monoclinic Sr2ZnAl2 (C2/m)
functional: r²SCAN
bulk modulus K: 36 GPa

In2Sn2S3 (C2/c)
functional: r²SCAN+rVV10
bulk modulus K: 28 GPa

orthorhombic UAl4 (Imma)
functional: r²SCAN
bulk modulus K: 87 GPa

YPd5Au2 (I4/mmm)
functional: r²SCAN
bulk modulus K: 150 GPa

tetragonal Mn2Al (I4/mmm)
functional: optPBE-vdW
bulk modulus K: 203 GPa

rhombohedral ScCr(BO3)2 (R-3)
functional: r²SCAN+U
bulk modulus K: 194 GPa

ilmenite-type MgSnO3
functional: r²SCAN
bulk modulus K: 162 GPa

orthorhombic K2Zn4Mn2Si4O15 (Imm2)
functional: r²SCAN+U
bulk modulus K: 105 GPa

monoclinic LaHo3S6 (P2_1/m)
functional: r²SCAN
bulk modulus K: 78 GPa

Mg4ZnGa2 (R-3m)
functional: r²SCAN
bulk modulus K: 50 GPa

SrYbZn2O4 (P21/c)
functional: r²SCAN
bulk modulus K: 107 GPa

tetragonal Sr3Fe2O5Br2 (I4/mmm)
functional: r²SCAN+U+rVV10
bulk modulus K: 57 GPa

Sc2Co2Ni15 (R-3m)
functional: r²SCAN
bulk modulus K: 186 GPa

CdSnGe2P3As (P1)
functional: MACE-MPA-0 (machine-learned potential)
bulk modulus K: 39 GPa

tetragonal ordered LaCo2Ge0.5Si1.5 (P4mm)
functional: r²SCAN
bulk modulus K: 109 GPa

La3Co2Ga3 (C2/m)
functional: r²SCAN
bulk modulus K: 66 GPa